Simulation summary

Hf6Ru5Ir (space group Immm) was studied in r2SCAN meta-GGA, where its unit cell volume equals 405.8 Å³, its number of formula units Z equals 2 and its volume per atom equals 16.91 Å³.
cubic gallium phosphide was studied in LAK, where its unit cell volume equals 168.1 Å³, its number of atoms in the cell equals 8 and its volume per atom equals 21.02 Å³.
Within HSE06 hybrid DFT, Li4MgO3 (space group Imm2) is found to have a unit cell volume (Z = 2) of 150.4 Å³.
YIr2P2 (space group P4/nmm) was studied in DFT-LDA, where its conventional cell volume equals 156.4 Å³ and its number of formula units Z equals 2.
Within HSE06 hybrid DFT, RaSn2O5 (space group Cmce) is found to have a unit cell volume (64 atoms) of 961.3 Å³.
B3NP2 (space group P3m1) was studied in PET-OMat-S (machine-learned potential), where its unit-cell volume equals 58.98 Å³ and its number of formula units Z equals 1.
β-silver iodide (space group P6_3mc) was studied in r²SCAN+D3, where its cell volume V equals 139.0 Å³, its number of atoms in the cell equals 4 and its volume per atom equals 34.75 Å³.
Within r2SCAN meta-GGA, BeGa2S4 (space group I-42m) is found to have a volume of the unit cell of 270.3 Å³, a number of formula units Z of 2 and a volume per atom of 19.31 Å³.
Within r2SCAN meta-GGA, LiBF4 (lithium tetrafluoroborate) (space group R3) is found to have a cell volume V (hexagonal axes) of 752.8 Å³ and a number of formula units Z of 9.
Zr3Tc2Al (space group P4/mmm) was studied in r2SCAN meta-GGA, where its unit-cell volume equals 109.3 Å³, its number of formula units Z equals 1 and its volume per atom equals 18.22 Å³.
Within r²SCAN+rVV10, Ca3SiO (space group Pnma) is found to have a unit cell volume (20 atoms) of 411.2 Å³.
AlGaS2Te (space group Pmm2) was studied in r2SCAN meta-GGA, where its unit cell volume (Z = 4) equals 516.7 Å³.